DFT results

Q: What does DFT-r2SCAN give for NiPt2Zn3 (P4/mmm)?
A: The energy above the hull (EAH) is 22 meV atom⁻¹, the E_coh is 3.90 eV/atom, the electronic density of states at the Fermi level N(EF) is 0.24 per eV per atom, the bare electronic specific heat coefficient γ is 3.36 mJ/(mol K²), the mass density is 13.42 g/cm3 and the E_form (SOC) is -0.470 eV/atom.

Task: estimate the r2SCAN+U result for the potassium cobalt technetium oxide KCoTc2O8 (P-3).
Answer: energy above the hull (EAH) 74 meV atom⁻¹, electronic density of states at the Fermi level N(EF) 0.41 per eV per atom, bare electronic specific heat coefficient γ 11.5 mJ/(mol K²) and mass density 3.75 g/cm3